Computed values

DFT-LDA run on KLiMg₃O₄ (Cm) finished: volume of the conventional unit cell (Z = 2) = 211.2 Å³
DFT (PBEsol) run on Ba3Nb2ZrO9 (P-3m1) finished: volume of the conventional unit cell = 207.9 Å³, number of atoms in the cell = 15
vdW-DF-cx run on Li₂YInSeS₃ (Pm) finished: volume of the conventional unit cell (Z = 1) = 160.7 Å³
DFT (PBEsol) run on CdSnSTe (R3m) finished: volume of the conventional unit cell (hexagonal axes) = 300.3 Å³, number of atoms in the cell = 12
PET-OMAD-S (machine-learned potential) run on Sn3N4 (R-3m) finished: volume of the conventional unit cell (hexagonal axes) = 270.2 Å³, number of atoms in the cell = 21
DFT (PBEsol) run on YSc2Al6 (P6/mmm) finished: volume of the conventional unit cell = 169.8 Å³, number of atoms in the cell = 9
Stillinger-Weber (force field) run on ZnHgSeTe (P3m1) finished: volume of the conventional unit cell = 112.9 Å³, number of formula units Z = 1
rev-vdW-DF2 run on Sc₂CF₂ (R3̄m) finished: volume of the conventional unit cell (hexagonal axes, 15 atoms) = 198.1 Å³
r2SCAN+rVV10 run on Sc₃GaBr₃ (Pm3̄m) finished: volume of the conventional unit cell (Z = 1) = 162.4 Å³
DFT (PBE) run on rhombohedral perovskite lanthanum manganese oxide finished: volume of the conventional unit cell (hexagonal axes, 30 atoms) = 365.4 Å³, volume per atom = 12.18 Å³
DFT (PBE) run on RbMnCl₄ (R3̄) finished: volume of the conventional unit cell (hexagonal axes, Z = 9) = 1612 Å³, volume per atom = 29.86 Å³
DFT (PBEsol) run on Ag₂SrO₂ (P3̄m1) finished: volume of the conventional unit cell = 77.19 Å³, number of atoms in the cell = 5
HSE06 hybrid DFT run on Cu₂Ga₂Se₃S (C2) finished: volume of the conventional unit cell (16 atoms) = 341.0 Å³
PET-OMAD-S (machine-learned potential) run on wurtzite gallium(III) arsenide (P6₃mc) finished: volume of the conventional unit cell = 90.87 Å³, number of formula units Z = 2, volume per atom = 22.72 Å³
LAK run on orthorhombic SiP (Cmc21) finished: volume of the conventional unit cell = 1056 Å³, number of atoms in the cell = 48, volume per atom = 22.01 Å³
DFT (PBEsol) run on MgOsO₄ (P2/c) finished: volume of the conventional unit cell = 130.4 Å³, number of atoms in the cell = 12
N12 run on Al₃BP₃Sb (P3m1) finished: volume of the conventional unit cell (8 atoms) = 154.8 Å³, volume per atom = 19.35 Å³
r2SCAN meta-GGA run on IrCuZn₂ (P4/mmm) finished: volume of the conventional unit cell = 52.08 Å³, number of atoms in the cell = 4, volume per atom = 13.02 Å³
PET-OMAD-S (machine-learned potential) run on HfTiWSi₆ (P2) finished: volume of the conventional unit cell = 128.2 Å³, number of formula units Z = 1
DFT (PBEsol) run on Zr₂N₂Te (P6₃/mmc) finished: volume of the conventional unit cell (Z = 2) = 163.1 Å³, volume per atom = 16.31 Å³
WC run on InGa₄PSb₄ (R3m) finished: volume of the conventional unit cell (hexagonal axes, 30 atoms) = 857.3 Å³
PET-OMAD-S (machine-learned potential) run on Cs₂PbSnBr₆ (P4/mmm) finished: volume of the conventional unit cell = 393.4 Å³, number of atoms in the cell = 10, volume per atom = 39.34 Å³
r2SCAN+SOC run on KRb3Sr4As4 (I4mm) finished: volume of the conventional unit cell = 942.7 Å³, number of formula units Z = 2
HSE06 hybrid DFT run on arsenious acid (H₃AsO₃) (R3) finished: volume of the conventional unit cell (hexagonal axes) = 285.4 Å³, number of atoms in the cell = 21, volume per atom = 13.59 Å³
r2SCAN meta-GGA run on BaSrZr₂O₆ (R3m) finished: volume of the conventional unit cell (hexagonal axes) = 437.7 Å³, number of formula units Z = 3
r2SCAN meta-GGA run on CAS2 (CaAl₂Si₂O₈) (P4₂nm) finished: volume of the conventional unit cell (26 atoms) = 359.1 Å³
r2SCAN+rVV10 run on CaLa2As3 (P-3m1) finished: volume of the conventional unit cell = 171.8 Å³, number of atoms in the cell = 6
PET-OMat-S (machine-learned potential) run on Ta4GaGeC2 (P-6m2) finished: volume of the conventional unit cell = 115.1 Å³, number of atoms in the cell = 8
r2SCAN+D3(BJ) run on InTeS2 (R-3m) finished: volume of the conventional unit cell (hexagonal axes, 12 atoms) = 301.4 Å³
r2SCAN meta-GGA run on Nb4WSi3 (I4/mcm) finished: volume of the conventional unit cell = 500.2 Å³, number of atoms in the cell = 32, volume per atom = 15.63 Å³
r2SCAN meta-GGA run on MoNiB₂ (Pnma) finished: volume of the conventional unit cell = 145.9 Å³, number of atoms in the cell = 16
r2SCAN+D3(BJ) run on vanadium oxyphosphate (VPO₅) (P4/nmm) finished: volume of the conventional unit cell = 160.3 Å³, number of formula units Z = 2